First-principles data

Task: estimate the r²SCAN+rVV10 result for monoclinic LiMgSe<sub>3</sub>Tl (No. 8).
Answer: cell volume (12 atoms) 318.7 Å³